Task: estimate the r²SCAN+rVV10 result for Mn3Sb2 (space group P-4m2).
Answer: formation energy from the elements -0.09 eV atom⁻¹

Task: estimate the DFT (PBE) result for LaYAl2O6 (space group Pmn21).
Answer: formation energy from the elements -3.26 eV atom⁻¹

Task: estimate the r²SCAN+rVV10 result for Sr₂KCsCl₆ (space group No. 26).
Answer: formation energy from the elements -2.66 eV atom⁻¹

Q: What does DFT (PBEsol) give for ordered GaAs₀.₇₅Sb₀.₂₅ (space group No. 121)?
A: The formation energy from the elements is -0.25 eV atom⁻¹.

Task: estimate the r2SCAN meta-GGA result for MgZnTe2 (space group F-43m).
Answer: formation energy from the elements -0.79 eV atom⁻¹

Task: estimate the r²SCAN+rVV10 result for Ti₂HgN₂Cl₄ (space group No. 15).
Answer: formation energy from the elements -1.52 eV atom⁻¹

Q: What does r²SCAN+rVV10 give for Cu₄CaSrS₄ (space group No. 11)?
A: The formation energy from the elements is -1.10 eV atom⁻¹.

Task: estimate the r²SCAN+rVV10 result for Pb₂Cs₂O₃ (space group No. 59).
Answer: formation energy from the elements -1.43 eV atom⁻¹

Q: What does r2SCAN meta-GGA give for Al₄RhMn₃ (space group No. 123)?
A: The formation energy from the elements is -0.51 eV atom⁻¹.

Task: estimate the DFT-LDA result for Pd₃Ti₃GeSi₂ (space group No. 189).
Answer: formation energy from the elements -0.84 eV atom⁻¹

Q: What does vdW-DF3-opt2 give for SrIBr (space group No. 62)?
A: The formation energy from the elements is -1.96 eV atom⁻¹.

Task: estimate the r²SCAN+rVV10 result for BiNaTe₂ (space group No. 166).
Answer: formation energy from the elements -0.65 eV atom⁻¹